Calculated properties

1. SrCaSnO4 (Pmc21): HISS aggregate shear-wave velocity VS 3.526 km s⁻¹, Debye temperature ΘD from the average sound velocity 489.1 K
2. Sc2NiSb (Amm2): PBEsol aggregate shear-wave velocity VS 2.950 km s⁻¹, Debye temperature ΘD from the average sound velocity 363.6 K
3. Ta3WN4 (C2): MACE-MPA-0 (machine-learned potential) aggregate shear-wave velocity VS 2.831 km s⁻¹, Debye temperature ΘD from the average sound velocity 429.2 K
4. Nb2Mn3Sn (R-3m): PBEsol aggregate shear-wave velocity VS 3.113 km s⁻¹, Debye temperature ΘD from the average sound velocity 425.1 K
5. BaNa2GeSSe3 (Cmc21): PET-OMAD-S (machine-learned potential) aggregate shear-wave velocity VS 1.853 km s⁻¹, Debye temperature ΘD from the average sound velocity 206.9 K
6. Rb2Pt3Se4 (Fmmm): PBEsol aggregate shear-wave velocity VS 1.042 km s⁻¹, Debye temperature ΘD from the average sound velocity 116.2 K
7. CdHgSeS (Cc): MACE-MPA-0+D3(BJ) (machine-learned potential) aggregate shear-wave velocity VS 1.343 km s⁻¹, Debye temperature ΘD from the average sound velocity 149.9 K
8. SrCaLa4C2Sn2 (I4/mmm): PBEsol aggregate shear-wave velocity VS 2.687 km s⁻¹, Debye temperature ΘD from the average sound velocity 294.7 K